Compound, Symmetry, Functional, Result
rhombohedral La2NiSi, #160, r²SCAN, mean net atomic charge of La from Bader analysis 0.98 e; mean net atomic charge of Ni from Bader analysis -0.93 e; mean net atomic charge of Si from Bader analysis -1.01 e
RbNb(AsO4)2, C2/m, r²SCAN, mean net atomic charge of Rb from Bader analysis 0.91 e; mean net atomic charge of Nb from Bader analysis 2.99 e; mean net atomic charge of As from Bader analysis 2.86 e; mean net atomic charge of O from Bader analysis -1.20 e
tetragonal CaCuAlGe2, #119, r²SCAN, mean net atomic charge of Ca from Bader analysis 1.40 e; mean net atomic charge of Cu from Bader analysis -0.19 e; mean net atomic charge of Al from Bader analysis 1.75 e; mean net atomic charge of Ge from Bader analysis -1.48 e
Pt2CuGe, P4/mmm, r²SCAN, mean net atomic charge of Pt from Bader analysis -0.52 e; mean net atomic charge of Cu from Bader analysis 0.40 e; mean net atomic charge of Ge from Bader analysis 0.64 e
Na6OBr4, R-3c, r²SCAN, mean net atomic charge of Na from Bader analysis 0.86 e; mean net atomic charge of O from Bader analysis -1.62 e; mean net atomic charge of Br from Bader analysis -0.89 e
tetragonal Cu2PtAl, #119, r²SCAN, mean net atomic charge of Cu from Bader analysis -0.07 e; mean net atomic charge of Pt from Bader analysis -1.84 e; mean net atomic charge of Al from Bader analysis 1.98 e
monoclinic AgPbZnCl5, #15, r2SCAN+rVV10, mean net atomic charge of Ag from Bader analysis 0.63 e; mean net atomic charge of Pb from Bader analysis 1.35 e; mean net atomic charge of Zn from Bader analysis 1.17 e; mean net atomic charge of Cl from Bader analysis -0.63 e
Mg3Si6As8, P4332, r²SCAN, mean net atomic charge of Mg from Bader analysis 1.61 e; mean net atomic charge of Si from Bader analysis 0.93 e; mean net atomic charge of As from Bader analysis -1.30 e